First-principles data

Compound; Space group; Case; Theory; Result
orthorhombic perovskite sodium magnesium fluoride (010)/tetragonal copper tungsten sulfide (001) stack; -; -; r²SCAN+rVV10; "work of separation 0.302 J/m^2; d_min (film–substrate) 2.90 angstrom; interface dipole Δ 0.568 eV"
MgPdZn; Cmcm; -; r²SCAN; "electric field gradient V_zz at Mg 0.98 ×10²¹ V/m²; asymmetry parameter of the electric field gradient at Mg 0.41; modulus of the magnesium nuclear quadrupole coupling e²Qq/h 4.73 MHz; highest-frequency Mg NQR line 1.38 MHz; electric field gradient V_zz at Pd -4.15 ×10²¹ V/m²; asymmetry parameter of the electric field gradient at Pd 0.49"
Ba1 Pt4 Sn4; #86; -; r²SCAN; product of resistivity and electron mean free path along the least favourable axis 36.0 ×10⁻¹⁶ Ω m²
Rb3NpO4(OH)2·3H2O; #15; -; r²SCAN; "average volume of rubidium atoms by Bader partitioning 25.8 Å³; average volume of neptunium atoms by Bader partitioning 13.8 Å³; average volume of oxygen atoms by Bader partitioning 17.3 Å³; average volume of hydrogen atoms by Bader partitioning 1.8 Å³"
Cd1 Na2 Te2; #72; -; r²SCAN+rVV10; "energy above hull (E_hull) 27 meV per atom; cohesive energy 2.58 eV/atom; density 4.48 g/cm^3; formation energy with SOC -0.851 eV/atom"
SrZn2F6; P-31m; +2% uniaxial strain along [1-100]; DD-RSH-CAM; theoretical E_g (direct) 11.88 eV
Ca1 Pt1 Sn4; #11; -; r²SCAN; "colour parameter L* 85; CIE a* 0.00; b* 3; CIELAB chroma C* 3"
Bi1 Ca2 O4; #55; -; r²SCAN; "interband contribution to ε_2 at 3 eV 3.3; interband contribution to ε_2 at 5 eV 3.0"
Pt1 Ti8; #139; -; SCAN+rVV10; electronic DOS in a window of about ±0.2 eV centered on the Fermi energy 1.719 states/eV per atom
ZrNBr; R-3m; at 300 K; r²SCAN+rVV10; "κ_lat (a axis) 19 W/m·K; b-axis lattice thermal conductivity 19 W/m·K; lattice thermal conductivity along the c axis 1.7 W/m·K"
cubic silver niobium oxide; -; -; r²SCAN shifted to the HSE06 gap; "absorption threshold for vertical transitions at α = 10 μm⁻¹ 3.26 eV; absorption coefficient at 589 nm from direct transitions 0.00 per μm; ideal solar cell efficiency η (thickness L = 0.5 μm, direct absorption) 3.8 %"
KGaTi2O6; C2/c; -; r²SCAN; "hole mass 7° off the bc-plane normal 3.1 m_e; effective hole mass along a direction tilted 7° from the c axis 12 m_e; m_h* along b 16 m_e"
KYP4O12; C2/c; -; r²SCAN; "electron occupation of the 2p subshell per oxygen atom 5.0; DOS-weighted average of E − E_VBM over occupied O 2p states -2.89 eV"
Au1 Ga1 Hg1 I2 Te2; #4; -; r²SCAN+rVV10; atomic volume 35.1 Å³/atom
B1 C3 S1 Si3; #164; -; r²SCAN+rVV10; atomic volume 11.3 Å³/atom
PtCu2Au; Cmmm; -; r²SCAN; density of states at the Fermi energy including spin-orbit interaction 0.30 per eV per atom